Q: What does r2SCAN+rVV10 give for C4H9ClO2S [P21/c]?
A: The conventional cell volume is 677.3 Å³, the number of formula units Z is 4 and the volume per atom is 9.960 Å³.

Task: estimate the SevenNet-l3i5 (machine-learned potential) result for Y4CGe2 [I4/mmm].
Answer: conventional cell volume (14 atoms) 335.7 Å³

Q: What does r2SCAN+rVV10 give for AgCoTe4 [C2/m]?
A: The conventional cell volume (12 atoms) is 298.9 Å³.

Q: What does r2SCAN+rVV10 give for La2O(CN2)2 [C2/c]?
A: The conventional cell volume is 494.3 Å³, the number of atoms in the cell is 36 and the volume per atom is 13.73 Å³.